DFT results

## ordered Sr0.25Ca0.75Sb2 (No. 8)
GGA-PBEsol results
cell volume (24 atoms): 673.0 Å³

## ordered SnS0.25Se0.25Te0.5 (No. 123)
r²SCAN results
cell volume: 234.7 Å³
number of atoms in the cell: 8
volume per atom: 29.34 Å³

## C3H2F6O4S2 (No. 4)
MACE-MPA-0+D3(BJ) (machine-learned potential) results
cell volume (34 atoms): 461.9 Å³

## HfMoSi2C4 (No. 156)
HISS results
cell volume (Z = 1): 97.32 Å³
volume per atom: 12.16 Å³

## Zn2GeSiN4 (Pc)
GGA-PBE results
cell volume: 178.0 Å³
number of formula units Z: 2

## NaCl-type GdS
MACE-MPA-0 (machine-learned potential) results
remark: not the ground state
cell volume: 177.5 Å³
number of atoms in the cell: 8

## Nb8Ga (No. 139)
r²SCAN results
cell volume: 318.6 Å³
number of formula units Z: 2

## AgTlSe2 (No. 166)
PET-MAD-S 1.6 (machine-learned potential) results
cell volume (hexagonal axes, 12 atoms): 280.3 Å³
volume per atom: 23.36 Å³

## Sr2ZnHg2Al (No. 187)
SG4 results
cell volume (Z = 1): 158.0 Å³
volume per atom: 26.34 Å³

## Ti6Zn2C (P4/mmm)
PET-MAD-S 1.6 (machine-learned potential) results
cell volume: 135.1 Å³
number of formula units Z: 1

## cubic SrSnO3
PW91 results
cell volume: 68.71 Å³
number of formula units Z: 1

## HfMn2Cu (No. 123)
GGA-PBEsol results
cell volume (4 atoms): 55.43 Å³
volume per atom: 13.86 Å³

## κ-carbide Co3AlC
r²SCAN results
cell volume (Z = 1): 51.40 Å³

## LaNi12B6 (No. 36)
RPBE results
cell volume: 810.2 Å³
number of formula units Z: 4

## Zr2MoAu (No. 123)
TPSS results
cell volume: 76.24 Å³
number of atoms in the cell: 4
volume per atom: 19.06 Å³

## Ba4B11O20F (Cmc21)
r²SCAN results
cell volume (Z = 4): 1748 Å³